DFT results

Within r2SCAN, CrMnFe2 [#216] is found to have an intraband plasma frequency of 3.49 eV, a √⟨v_F²⟩ of 3.88 ×10⁵ m/s, a ρ0 × λ of 16.9 ×10⁻¹⁶ Ω m² and a transport spin polarization Pt of 89 %.
Au2SnSeS2 [#36] was studied in HSE06+D3, where its net magnetic moment μ equals 0.00 μB/atom.
BaAg6Se4 [#139] was studied in r2SCAN, where its 4d-projected electron count per Ag site in the occupied bands equals 9.9, its mean energy of the filled silver 4d states measured from the Fermi level equals -4.02 eV, its 5p-projected electron count per Ba site in the occupied bands equals 6.0, its mean energy of the filled barium 5p states measured from the Fermi level equals -14.02 eV, its 4p-projected electron count per Se site in the occupied bands equals 5.0 and its mean energy of the filled selenium 4p states measured from the Fermi level equals -3.11 eV.
MgO(100) with a RuO2(100) overlayer, coincidence cell 2 was studied in r2SCAN+rVV10 with HSE06 band edges (remark: this method failed a lab check: a barrier's change between two metals on one substrate), where its ΦBn equals 4.47 eV and its ΦBp equals 2.22 eV.
Within PBEsol, Mg2Y3Li [#123] is found to have a second-order elastic constant C33 of 54.52 GPa, a second-order elastic constant C44 of 33.24 GPa, a ν (Hill average) of 0.254, a longitudinal sound velocity vl (polycrystalline) of 4.509 km/s, a speed of sound (shear waves, polycrystal) of 2.588 km/s and a Debye characteristic temperature from elastic data of 288.8 K.
Mg2ZnTeO6 [#146] was studied in r2SCAN, where its Fröhlich coupling constant α for electrons equals 1.74, its binding energy of the electron polaron equals 117 meV, its m*_pol (electron) equals 0.53 mₑ, its hole Fröhlich coupling constant equals 4.52, its polaronic binding energy of a hole equals 320 meV and its hole polaron effective mass equals 9.2 mₑ.
Mo4V [#87] was studied in PET-OMat-S (machine-learned potential), where its volume per atom equals 15.3 Å³ per atom.
Within r2SCAN, Sr2PO3N [Pnma] is found to have an elastic constant C44 of 15.9 GPa, an elastic constant C55 of 54.9 GPa and an elastic constant C66 of 56.8 GPa.
CdZnS2 [I-42d] was studied in r2SCAN, where its εs equals 9.0.
a KTaO3/LaLu0.25Sc0.75O3 heterostructure grown on KTaO3(001) was studied in a dielectric-dependent hybrid + SOC, where its VBO (KTaO3 relative to LaLu0.25Sc0.75O3) equals -0.454 eV, its calculated Eg(KTaO3) equals 3.775 eV and its calculated Eg(LaSc0.75Lu0.25O3) equals 6.034 eV.
ZrIrCuIn [#216] was studied in RPA@r2SCAN, where its formation enthalpy equals -0.48 eV atom⁻¹.
Within r2SCAN, the (102) surface of NiRhPt2 [P4/mmm] is found to have a γ_surf of 1.82 J m-2.
Within PBEsol, AlNbO4 [#119] is found to have a B0 of 185 GPa.
Within r2SCAN+rVV10 with HSE06 band edges, SrZrN2(10-14) with an Au(110) overlayer (remark: this method failed a lab check: a barrier's change between two metals on one substrate) is found to have a ΦBn of 0.556 eV and a ΦBp of 0.591 eV.
Hf2V3Pt [#166] (+1.5% uniaxial strain parallel to [0001]) was studied in OFR2, where its average DOS within approximately ±0.2 eV of the Fermi level equals 0.785 states/eV per atom, its E_strain equals 2.425 meV/atom and its uniaxial stress (+ tensile, − compressive) equals 3.526 GPa.
BaCuAmSe3 [#63] was studied in r2SCAN+rVV10, where its avg. Bader vol. (Ba) equals 26.8 Å^3, its avg. Bader vol. (Cu) equals 14.6 Å^3, its avg. Bader vol. (Am) equals 20.6 Å^3 and its avg. Bader vol. (Se) equals 31.8 Å^3.